First-principles data

CsPdPaSe3 in P21/m, No. 11 / r2SCAN+rVV10 / Pd–Se nearest-neighbor distance 2.56 angstrom / Pa–Se nearest-neighbor distance 2.70 angstrom / Cs–Se nearest-neighbor distance 3.55 angstrom
Li4CoPtO6 in C2, No. 5 / r2SCAN+U shifted to the HSE06 gap / index of refraction at 589 nm for light polarized perpendicular to the ab-plane 2.49 / b-axis refractive index at 589 nm 2.79 / n_a(589 nm) 2.84
ZrNi2Ga on Ga2AsP(110) / r2SCAN with HSE06 band edges (remark: this method failed its lab check) / electron Schottky barrier 0.98 eV / hole Schottky barrier 0.83 eV
FeRuPt14 in Amm2, No. 38 / r2SCAN / ΔE_f 0.0 eV per atom
AgCdInS3 in Cm, No. 8, for T = 300 K / r2SCAN+rVV10 / lattice thermal conductivity 1.1 W/(m·K) / isotopically pure κ_ph 1.1 W/(m·K) / κ_ph with boundary scattering for 100 nm grains 0.85 W/(m·K) / thermal diffusivity α (lattice only) 0.69 mm²/s / isochoric volumetric heat capacity 1.56 MJ/(m³ K) / heat-capacity-weighted mean anharmonic linewidth relative to frequency (%) 3.6
In2AlF9 in P321, No. 150, holes in the valence band / r2SCAN with spin–orbit coupling / thermopower at 600 K for a doping level of 1e+18 cm⁻³ 856 μV/K / thermopower at 600 K for a doping level of 1e+19 cm⁻³ 657 μV/K / thermopower at 600 K for a doping level of 1e+20 cm⁻³ 459 μV/K / thermopower at 600 K for a doping level of 1e+21 cm⁻³ 260 μV/K
CoPd3 in P4/mmm, No. 123, (100) surface, half a plane of Pd termination above CoPd / r2SCAN / azimuthally averaged tensile surface stress 0.8 N/m
ScZn2In in Ama2, No. 40 / r2SCAN / g(E_F) 0.36 per eV per atom
Cd(OH)Cl in P63mc / G0W0 with spin-orbit coupling / computed bandgap energy 4.9 eV
Cs2Np2SnSe6 in C2/m, No. 12 / r2SCAN+rVV10 / atomic volume 35 Å3/atom
Hf0.66Ta0.17Zr0.17O2.08 glass / r2SCAN+rVV10 (remark: a learned potential made the glass; this method failed its lab check; its conductivities tend to be low) / vibrational thermal conductivity at 600 K in the Allen–Feldman model 0.975 W/(m·K)
rhombohedral KPrO2(10-14)/monoclinic Lu2WO6(001) junction / r2SCAN+rVV10 / work of separation 1.68 J/m² / minimum interfacial distance 1.88 angstrom / interfacial dipole energy -2.43 eV